{"formula": "Mg2Ir2In", "sg": "P4/mbm", "xc": "r²SCAN", "orbital-resolved DOS at EF for Ir 5d (eV⁻¹ per Ir atom)": 0.21, "orbital-resolved DOS at EF for In 5s (eV⁻¹ per In atom)": 0.010, "orbital-resolved DOS at EF for In 5p (eV⁻¹ per In atom)": 0.20}
{"formula": "CsNaPuBr6", "sg": "P-31c", "xc": "HSE", "computed minimum direct band gap [eV]": 2.34}